r²SCAN+rVV10 with HSE06 band edges gives a La₂O₂S (0001)/cubic GeTe (100) junction, coincidence cell 2 a valence offset (film less substrate) of -2.38 eV and a conduction offset (film less substrate) of 1.42 eV. r²SCAN+rVV10 with HSE06 band edges gives P-4m2 AlInP2(100) [zincblende (110)] on P-4m2 AlInAs2(112) [zincblende (110)], fit 3 (remark: not checked against measurements) a valence offset (film less substrate) of -0.55 eV and a conduction offset (film less substrate) of 0.24 eV. r²SCAN+rVV10 with HSE06 band edges predicts that Pna21 BeSiN2(010) on R-3m La2GeI2(0001) has a valence offset (film less substrate) of -2.47 eV and a conduction offset (film less substrate) of 3.39 eV. r²SCAN+rVV10 with HSE06 band edges gives a cubic C (110)/As₂Te₃ (100) junction, coincidence cell 2 a valence offset (film less substrate) of -1.56 eV and a conduction offset (film less substrate) of 3.08 eV. r²SCAN+rVV10 with HSE06 band edges predicts that a Rb₂PtS₂ (001)/trigonal La₂O₃ (01-11) junction, coincidence cell 3 has a valence offset (film less substrate) of 2.40 eV and a conduction offset (film less substrate) of -0.465 eV. r²SCAN+rVV10 with HSE06 band edges gives a ZrGeO₄ (001)/Si₂CN₄ (100) junction a valence offset (film less substrate) of -1.74 eV and a conduction offset (film less substrate) of -1.69 eV. r²SCAN+rVV10 with HSE06 band edges gives a ScAuSn (110)/CdTe (110) junction a valence offset (film less substrate) of 1.43 eV and a conduction offset (film less substrate) of 0.30 eV. r²SCAN+rVV10 with HSE06 band edges predicts that Pmc21 AlGaN2(110) [wurtzite (10-10)] on R-3m RbNdO2(0001) (remark: 4f levels left out) has a valence offset (film less substrate) of -2.78 eV and a conduction offset (film less substrate) of -3.18 eV.